Calculated properties

crystal & symmetry & system & functional & maximum power factor per unit relaxation time (PF/τ) at 300 K [×10¹⁰ W/(m K² s)] & maximum power factor per unit relaxation time (PF/τ) at 600 K [×10¹⁰ W/(m K² s)] & maximum power factor per unit relaxation time (PF/τ) at 900 K [×10¹⁰ W/(m K² s)] \\
\hline
Cd1 Se1 & Fm-3m, no. 225 & holes in the valence band & HSE06 + SOC & 100 & 190 & 250 \\
InSe3 & P1 & holes & HSE06 + SOC & 9.7 & 28 & 37 \\